r²SCAN + spin-orbit coupling run on GeSi7 [P-43m, #215], holes (remark: The undoped crystal's own electrons and holes change the coefficient by 10 μV/K or more up to 10¹⁸ per cm³ at 600 K and up to 10¹⁹ at 900 K, and the second set's often at heavier doping and lower temperature too. Those values hang on the gap, and on giving electrons and holes the same relaxation time. r2SCAN usually makes a gap too narrow. HSE06 gives these bands a gap of 0.94 eV) finished: absolute Seebeck coefficient S(T = 300 K) at doping level N = 1e+18 cm⁻³ = 487 μV K⁻¹, absolute Seebeck coefficient S(T = 300 K) at doping level N = 1e+19 cm⁻³ = 295 μV K⁻¹, absolute Seebeck coefficient S(T = 300 K) at doping level N = 1e+20 cm⁻³ = 133 μV K⁻¹, absolute Seebeck coefficient S(T = 300 K) at doping level N = 1e+21 cm⁻³ = 34 μV K⁻¹
r²SCAN + spin-orbit coupling run on zirconium ruthenium antimonide (Zr2Ru3Sb2) [R3m, #160], electron transport (remark: The undoped crystal's own electrons and holes change the coefficient by 10 μV/K or more up to 10¹⁹ per cm³ at 600 K and up to 10²⁰ at 900 K, and the second set's often at heavier doping and lower temperature too. Those values, of which some even have their sign reversed, hang on the gap, and on giving electrons and holes the same relaxation time. HSE06 gives these bands a gap of 1.15 eV) finished: absolute Seebeck coefficient S(T = 300 K) at doping level N = 1e+18 cm⁻³ = -794 μV K⁻¹, absolute Seebeck coefficient S(T = 300 K) at doping level N = 1e+19 cm⁻³ = -595 μV K⁻¹, absolute Seebeck coefficient S(T = 300 K) at doping level N = 1e+20 cm⁻³ = -398 μV K⁻¹, absolute Seebeck coefficient S(T = 300 K) at doping level N = 1e+21 cm⁻³ = -210 μV K⁻¹
r²SCAN + spin-orbit coupling run on Ba2DySbO6 [Fm-3m], electrons finished: absolute Seebeck coefficient S(T = 300 K) at doping level N = 1e+18 cm⁻³ = -376 μV K⁻¹, absolute Seebeck coefficient S(T = 300 K) at doping level N = 1e+19 cm⁻³ = -188 μV K⁻¹, absolute Seebeck coefficient S(T = 300 K) at doping level N = 1e+20 cm⁻³ = -62 μV K⁻¹, absolute Seebeck coefficient S(T = 300 K) at doping level N = 1e+21 cm⁻³ = -37 μV K⁻¹
r²SCAN + spin-orbit coupling run on Ba3GeO5 [I4/mcm, #140], holes finished: absolute Seebeck coefficient S(T = 300 K) at doping level N = 1e+18 cm⁻³ = 732 μV K⁻¹, absolute Seebeck coefficient S(T = 300 K) at doping level N = 1e+19 cm⁻³ = 534 μV K⁻¹, absolute Seebeck coefficient S(T = 300 K) at doping level N = 1e+20 cm⁻³ = 339 μV K⁻¹, absolute Seebeck coefficient S(T = 300 K) at doping level N = 1e+21 cm⁻³ = 157 μV K⁻¹